r2SCAN+rVV10 predicts that GaILa in P-3m1 has a volume of the unit cell (6 atoms) of 193.5 Å³ and a volume per atom of 32.25 Å³.

r2SCAN predicts that CdHg4Se4Te in Imm2 has a volume of the unit cell of 611.9 Å³ and a number of formula units Z of 2.